Computed values

According to r2SCAN+rVV10, NaCuIn2Te4 (I-4) has a unit cell volume (Z = 2) of 534.2 Å³.
According to PET-OMAD-S (machine-learned potential), YInAlN3 (Imm2) has a unit cell volume (12 atoms) of 141.6 Å³.
At the r²SCAN level, LiCuO$_2$ (C2/m) shows a unit cell volume (8 atoms) of 74.40 Å³.
At the r2SCAN+U level, NbVMoO$_6$ (C2/c) shows a unit cell volume of 398.2 Å³, a number of formula units Z of 4 and a volume per atom of 11.06 Å³.
According to PBEsol, Co2NiCu2 (I4mm) has a unit cell volume (10 atoms) of 107.8 Å³ and a volume per atom of 10.78 Å³.
According to r²SCAN, PdCu2Zn5 (I4/mmm) has a unit cell volume (Z = 2) of 210.7 Å³ and a volume per atom of 13.17 Å³.
According to PET-OMat-S (machine-learned potential), CaAlGa$_3$ (I-4m2) has a unit cell volume (10 atoms) of 206.4 Å³.
At the PET-OMAD-S (machine-learned potential) level, YLuSn (P4/nmm) shows a unit cell volume (6 atoms) of 161.5 Å³.
According to r²SCAN, Hf$_2$ZrV$_9$ (R-3m) has a unit cell volume (hexagonal axes) of 581.8 Å³ and a number of atoms in the cell of 36.
According to PET-OMAD-S (machine-learned potential), face-centered cubic Cu has a unit cell volume of 45.27 Å³ and a number of atoms in the cell of 4.
According to MACE-MPA-0 (machine-learned potential), Ca4P2O (I4/mmm) has a unit cell volume of 311.2 Å³, a number of atoms in the cell of 14 and a volume per atom of 22.23 Å³.
At the PBEsol level, CoGe (P6$_3$/mmc) shows a unit cell volume of 53.09 Å³ and a number of formula units Z of 2.
According to MS1, K$_2$N$_2$F (C2/m) has a unit cell volume (Z = 2) of 191.2 Å³.
At the r²SCAN level, Ta$_2$Nb$_7$ (C2/m) shows a unit cell volume (Z = 2) of 324.5 Å³.
At the r²SCAN level, Ti$_3$NbC$_4$ (Pm-3m) shows a unit cell volume (Z = 1) of 83.53 Å³.
At the AM05 level, BaLaNi$_2$Bi$_2$ (P-3m1) shows a unit cell volume of 157.9 Å³ and a number of formula units Z of 1.